Computed values

| formula | space group | functional | result |
|---|---|---|---|
| YScGe2 | Amm2 | r²SCAN | cell volume V (8 atoms) 167.8 Å³; volume per atom 20.98 Å³ |
| Co₂ScSi₂ | I4/mmm, tetragonal | GGA-PBEsol | cell volume V (Z = 2) 132.6 Å³; volume per atom 13.26 Å³ |